{"formula": "Sr2Sn", "sg": "Pnma", "case": "C on Sn's site", "xc": "DD-RSH-CAM", "remark": "further charges may be stable", "(0/2+) transition level above the valence band [eV]": 0.02, "(0/2+) transition level below the conduction band [eV]": 0.53}
{"formula": "MgZrN2", "sg": "R-3m, #166", "case": "sulfur substituting for nitrogen", "xc": "HSE06", "remark": "further charges may be stable", "(0/+) donor level above the valence band [eV]": 2.04, "(0/+) donor level below the conduction band [eV]": 0.00}
{"formula": "Cu3PSe4", "sg": "Pmn21, #31", "case": "interstitial copper", "xc": "r2SCAN with HSE06 band edges", "remark": "further charges may be stable", "(-/+) transition level above the valence band [eV]": 0.81, "(-/+) transition level below the conduction band [eV]": 0.25}
{"formula": "Mg2ZnP2", "sg": "P3m1, #156", "case": "europium substituting for zinc", "xc": "r2SCAN with HSE06 band edges", "(0/+) donor level above the valence band [eV]": 0.51, "(0/+) donor level below the conduction band [eV]": 1.14}
{"formula": "YSc2In3Se6", "sg": "C2/m, #12", "case": "magnesium substituting for scandium", "xc": "r2SCAN+rVV10 with HSE06 band edges", "(-/0) acceptor level above the valence band [eV]": 0.00, "(-/0) acceptor level below the conduction band [eV]": 0.73}
{"formula": "ethylene glycol (C2H6O2)", "case": "fluorine substituting for oxygen, 4a position with (x, y, z) = (0.23, 0.51, 0.65)", "xc": "r2SCAN+rVV10 with HSE06 band edges", "(-/+) transition level above the valence band [eV]": 3.14, "(-/+) transition level below the conduction band [eV]": 4.30}
{"formula": "La3CuSiS7", "sg": "P63, #173", "case": "hydrogen interstitial", "xc": "r2SCAN with HSE06 band edges", "(-/+) transition level above the valence band [eV]": 1.49, "(-/+) transition level below the conduction band [eV]": 1.18}
{"formula": "tetradymite (Bi2Te2S)", "sg": "R-3m, #166", "case": "fluorine substituting for sulfur", "xc": "DD-RSH-CAM", "remark": "further charges may be stable", "(0/+) donor level above the valence band [eV]": 0.65, "(0/+) donor level below the conduction band [eV]": 0.00}
{"formula": "half-Heusler LaPdBi", "case": "tin substituting for bismuth", "xc": "r2SCAN+rVV10 with HSE06 band edges", "(-/0) acceptor level above the valence band [eV]": 0.01, "(-/0) acceptor level below the conduction band [eV]": 0.47}
{"formula": "high-temperature clinoenstatite (MgSiO3)", "sg": "C2/c, #15", "case": "cobalt substituting for magnesium, crystallographic site 4e, x/a = 0, y/b = 0.1, z/c = 0.25", "xc": "r2SCAN with HSE06 band edges", "remark": "further charges may be stable", "(+/2+) double donor level above the valence band [eV]": 0.06, "(+/2+) double donor level below the conduction band [eV]": 6.52, "(0/+) donor level above the valence band [eV]": 1.96, "(0/+) donor level below the conduction band [eV]": 4.62, "(-/0) acceptor level above the valence band [eV]": 5.67, "(-/0) acceptor level below the conduction band [eV]": 0.91}
{"formula": "Na3SbO3", "sg": "I-43m, #217", "case": "antimony-on-sodium antisite defect", "xc": "r2SCAN with HSE06 band edges", "(2-/-) double acceptor level above the valence band [eV]": 3.65, "(2-/-) double acceptor level below the conduction band [eV]": 0.43}
{"formula": "BeZnSi2P4", "sg": "I-4, #82", "case": "silicon-on-beryllium antisite defect", "xc": "HSE06", "remark": "further charges may be stable", "(+/2+) double donor level above the valence band [eV]": 1.44, "(+/2+) double donor level below the conduction band [eV]": 0.53}
{"formula": "antifluorite Na2S", "sg": "Fm-3m", "case": "interstitial Na", "xc": "r2SCAN with HSE06 band edges", "(0/+) donor level above the valence band [eV]": 3.42, "(0/+) donor level below the conduction band [eV]": 0.11}
{"formula": "Cu2CdGeSe3S", "sg": "Cm", "case": "Cd vacancy", "xc": "DD-RSH-CAM", "(-/0) acceptor level above the valence band [eV]": 0.04, "(-/0) acceptor level below the conduction band [eV]": 1.35, "(2-/-) double acceptor level above the valence band [eV]": 0.17, "(2-/-) double acceptor level below the conduction band [eV]": 1.22}
{"formula": "SrGa2As2O7", "sg": "R32, #155", "case": "erbium substituting for strontium", "xc": "r2SCAN with HSE06 band edges", "remark": "The perfect crystal gains by a distortion that a defect or a carrier set off in another calculation, so it is probably unstable at 0 K, and these numbers are for the undistorted form; 4f levels left out", "(0/+) donor level above the valence band [eV]": 3.07, "(0/+) donor level below the conduction band [eV]": 2.31}
{"formula": "a-Si–O (33.3 at.% Si and 66.7 at.% O)", "case": "copper interstitial, avg. over sites", "xc": "HSE06", "remark": "this method failed its lab check; a learned potential made the glass; HSE06 spreads holes too much in silica", "(+/2+) double donor level above the valence band [eV]": 0.67, "(+/2+) double donor level below the conduction band [eV]": 6.82, "(0/+) donor level above the valence band [eV]": 5.37, "(0/+) donor level below the conduction band [eV]": 2.12, "(-/0) acceptor level above the valence band [eV]": 5.83, "(-/0) acceptor level below the conduction band [eV]": 1.66}
{"formula": "Rb2Li2SiO4", "sg": "P-1, #2", "case": "phosphorus substituting for silicon", "xc": "r2SCAN with HSE06 band edges", "remark": "further charges may be stable", "(-/+) transition level above the valence band [eV]": 5.18, "(-/+) transition level below the conduction band [eV]": 0.55}
{"formula": "Ge2SiS4", "sg": "P21/c", "case": "interstitial Si", "xc": "r2SCAN+rVV10 with HSE06 band edges", "remark": "further charges may be stable", "(0/2+) transition level above the valence band [eV]": 1.49, "(0/2+) transition level below the conduction band [eV]": 1.55, "(2-/0) transition level above the valence band [eV]": 1.81, "(2-/0) transition level below the conduction band [eV]": 1.23}
{"formula": "beta-Ga2O3", "case": "carbon–lithium complex (C(O)–Li(i))", "xc": "r2SCAN", "remark": "C_O–Li_i(+5) may not be converged; the host may rearrange around C_O–Li_i(+4); the host may rearrange around C_O–Li_i(+5)", "(4+/5+) transition level above the valence band [eV]": 0.75}
{"formula": "andalusite-type Al2GeO5", "case": "oxygen monovacancy, 4g site at (0.07, 0.14, 0)", "xc": "HSE06", "remark": "further charges may be stable; The perfect crystal gains by a distortion that a defect or a carrier set off in another calculation, so it is probably unstable at 0 K, and these numbers are for the undistorted form", "(+/2+) double donor level above the valence band [eV]": 2.57, "(+/2+) double donor level below the conduction band [eV]": 3.13, "(0/+) donor level above the valence band [eV]": 2.59, "(0/+) donor level below the conduction band [eV]": 3.11}
{"formula": "AgBiSnTe3", "sg": "P21/m, #11", "case": "tellurium monovacancy, crystallographic site 2e, x/a = 0.73, y/b = 0.25, z/c = 0.98", "xc": "HSE06", "remark": "further charges may be stable; By its imaginary polar vibration the perfect crystal would distort at 0 K, and these numbers are for the undistorted form", "(0/2+) transition level above the valence band [eV]": 0.64, "(0/2+) transition level below the conduction band [eV]": 0.25}
{"formula": "baddeleyite-type TaON", "case": "nitrogen monovacancy", "xc": "HSE06", "(+/3+) transition level above the valence band [eV]": 1.78, "(+/3+) transition level below the conduction band [eV]": 1.37}
{"formula": "CuZn2AlS4", "sg": "I-42m, #121", "case": "nitrogen substituting for sulfur", "xc": "r2SCAN with HSE06 band edges", "remark": "further charges may be stable", "(-/0) acceptor level above the valence band [eV]": 0.82, "(-/0) acceptor level below the conduction band [eV]": 2.27}
{"formula": "monoclinic ZrO2", "case": "oxygen monovacancy, crystallographic site 4e, x/a = 0.43, y/b = 0.17, z/c = 0.66", "xc": "HSE06", "remark": "further charges may be stable", "(+/2+) double donor level above the valence band [eV]": 3.65, "(+/2+) double donor level below the conduction band [eV]": 1.56, "(0/+) donor level above the valence band [eV]": 4.13, "(0/+) donor level below the conduction band [eV]": 1.08}